Compound & Symmetry & Method & Result \\
\hline
CsRhMo2O8 & C2/m & r²SCAN & unit cell volume (24 atoms) 441.6 Å³ \\
BaY2Se3 & P-3m1 & HSE & volume of the conventional unit cell 161.8 Å³; number of formula units Z 1; volume per atom 26.96 Å³ \\
LiHgSnSb2 & P-4m2 & PET-OMat-S (machine-learned potential) & unit-cell volume (Z = 1) 158.3 Å³ \\
wurtzite ZnTe & - & GGA-PBE & volume of the unit cell (4 atoms) 118.1 Å³; volume per atom 29.53 Å³ \\
MgSnP2 & Ima2 & PET-OMat-S (machine-learned potential) & unit-cell volume (Z = 4) 351.6 Å³ \\
Cs2Ba2STe2 & C2/m & r²SCAN & unit cell volume (14 atoms) 643.7 Å³ \\
LiBiTe2 & I41/amd & r²SCAN & volume of the conventional unit cell 481.7 Å³; number of formula units Z 4 \\
AgBiTe2 & P4/mmm & LDA & cell volume (Z = 1) 111.8 Å³ \\
tetragonal FeCr2O4 & - & r2SCAN+U & unit cell volume 296.2 Å³; number of atoms in the cell 28 \\
WMo2N3 & P-6m2 & SevenNet-0 (machine-learned potential) & cell volume V (Z = 2) 122.7 Å³; volume per atom 10.23 Å³ \\
MnZrO3 & R3c & r²SCAN & cell volume V (hexagonal axes, 30 atoms) 364.1 Å³ \\
Ca2ZnSO6 & R-3 & r²SCAN & unit cell volume (hexagonal axes) 303.6 Å³; number of formula units Z 3 \\
ZnIn2Se4 & P-42m & r2SCAN+rVV10 & unit-cell volume 187.7 Å³; number of atoms in the cell 7 \\
K6MgO4 & P63mc & r²SCAN & volume of the unit cell 406.3 Å³; number of atoms in the cell 22; volume per atom 18.47 Å³ \\
Cu4GeTe5 & R-3m & r²SCAN & volume of the conventional unit cell (hexagonal axes, Z = 3) 642.4 Å³ \\
SnPbGe4S2Te4 & Cm & r²SCAN & volume of the unit cell (24 atoms) 665.5 Å³ \\